First-principles data

DFT (PBEsol) predicts that MgRuSn2O6 (C2/m) has a density of states within about 0.2 eV of the Fermi level of 0.342 states/eV per atom, a spin polarisation near the Fermi level of -56.92 %, a shear modulus (Hill average) of 49.75 GPa, a Young's modulus (Hill average) of 133.1 GPa, a largest spin moment on one atom of 0.395 μB and a Poisson's ratio (Hill average) of 0.337.

hybrid DFT (HSE06) gives WPt₂Se₄Te₂ (C2/m) a density of states within about 0.2 eV of the Fermi level of 0.603 states/eV per atom.

HISS predicts that FeCoPt₄Ni₄(110) surface (P4mm) (3.8 Å film) (remark: doubtful: the cells may be in different spin or electronic states, so their differences needn't come from the stated change) has a density of states within about 0.2 eV of the Fermi level of 0.212 states/eV per atom, a spin polarisation near the Fermi level of 11.76 % and a largest spin moment on one atom of 3.460 μB.

DFT (PBEsol) gives VIrSb (F-43m) (at 2.5 GPa) a density of states within about 0.2 eV of the Fermi level of 0.743 states/eV per atom, a mean Fermi velocity of 2.122 10⁵ m/s, a spin polarisation near the Fermi level of 97.44 % and a largest spin moment on one atom of 1.058 μB.

rev-vdW-DF2 gives ZrTe₂ (P6₃mc) (+3.6% uniaxial strain along [11-20], other dimensions held) a density of states within about 0.2 eV of the Fermi level of 0.328 states/eV per atom, an energy relative to the unstrained cell of 7.561 meV/atom and a uniaxial stress, positive in tension of 2.220 GPa.

PBEsol+SOC gives LiPd₂Sb (Fm-3m) a density of states within about 0.2 eV of the Fermi level of 0.419 states/eV per atom and a mean Fermi velocity of 7.758 10⁵ m/s.

DFT (PBEsol) predicts that Nb₄B₂SnSe (P-6m2) (on the lattice of Nb4B2SnS) has a density of states within about 0.2 eV of the Fermi level of 0.381 states/eV per atom.

hybrid DFT (HSE06) gives Lu₃O (P6₃/mcm) (on the lattice of Sc3O) a density of states within about 0.2 eV of the Fermi level of 0.625 states/eV per atom.

DFT (r2SCAN) gives CuPd2In (Fm-3m) a density of states within about 0.2 eV of the Fermi level of 0.381 states/eV per atom and a mean Fermi velocity of 8.629 10⁵ m/s.

DFT (r2SCAN) predicts that Y₃Pt₂AuZn₃(10-10) surface (P-62m) (12.6 Å film) has a density of states within about 0.2 eV of the Fermi level of 0.673 states/eV per atom.

hybrid DFT (HSE06) predicts that Sr₃AlO (Pm-3m) has a density of states within about 0.2 eV of the Fermi level of 0.414 states/eV per atom.

optB88-vdW predicts that Hf₂S (P-3m1) has a density of states within about 0.2 eV of the Fermi level of 0.276 states/eV per atom and a mean Fermi velocity of 4.900 10⁵ m/s.

r2SCAN+SOC predicts that L21 NbRu₂Al (+1.6% uniaxial strain along [001]) has a density of states within about 0.2 eV of the Fermi level of 0.044 states/eV per atom, an energy relative to the unstrained cell of 4.045 meV/atom and a uniaxial stress, positive in tension of 5.503 GPa.

DFT (LDA) gives Cr₃Ir (Pm-3n) (+3% biaxial strain in the (001) plane, other dimensions held) a density of states within about 0.2 eV of the Fermi level of 1.621 states/eV per atom.

DFT (PBEsol) gives Sc₃BiN (Pm-3m) a density of states within about 0.2 eV of the Fermi level of 0.816 states/eV per atom, a shear modulus (Hill average) of 52.97 GPa, a Young's modulus (Hill average) of 136.7 GPa, an elastic constant C11 of 178.7 GPa, an elastic constant C12 of 73.53 GPa and an elastic constant C44 of 53.23 GPa.

DFT (r2SCAN) gives Nb₂NiBi (P2₁/m) (+1% biaxial strain in the (010) plane, other dimensions held) a density of states within about 0.2 eV of the Fermi level of 0.826 states/eV per atom, an energy relative to the unstrained cell of 3.140 meV/atom and a mean in-plane stress, positive in tension of 2.593 GPa.